Calculated properties

We ran r2SCAN meta-GGA on alpha-LiSiON (remark: signs depend on the cell's orientation) and found that its r33^ion is -1.35 pm/V, its r51^ion is 0.29 pm/V, its r42^ion is 0.31 pm/V, its r13^ion is -0.10 pm/V and its r23^ion is 0.30 pm/V.
When GaOF (P41212, No. 92) is calculated with r2SCAN meta-GGA (remark: signs depend on the cell's orientation), the r41^ion is 0.13 pm/V.